Computed values

Calculations on Cs2TeSe (Imm2) with r²SCAN+rVV10 yield a volume of 52 A^3/atom. Calculations on HfZr2CN2 (P3m1) (-2.4% uniaxial strain along [0001]) with PET-OMAD-S (machine-learned potential) yield a strain energy of 6.681 meV per atom and a uniaxial stress (tension positive) of -7.359 GPa. Calculations on an ultrathin sheet of SnBeS₂ (#8) (4L) with HSE06@PBE (remark: doubtful) yield a surface electron affinity χ of 4.5 eV. With DFT-LDA, we obtain for ordered Mg₀.₅Zn₀.₅Se (#156) a wavenumber of the lowest-lying optical phonon at the Brillouin zone centre (negative if imaginary) of 51.24 cm-1.